{"compound": "Ag3Cr2Se6Ti", "space_group": "C2/m", "method": "r2SCAN meta-GGA", "electrons per atom (filled shells, Ag 4d)": 9.8, "band centre from the Fermi level (filled shells, Ag 4d) [eV]": -4.60, "electrons per atom (filled shells, Cr 3d)": 4.7, "band centre from the Fermi level (filled shells, Cr 3d) [eV]": -2.85, "electrons per atom (filled shells, Ti 3d)": 2.6, "band centre from the Fermi level (filled shells, Ti 3d) [eV]": -2.45}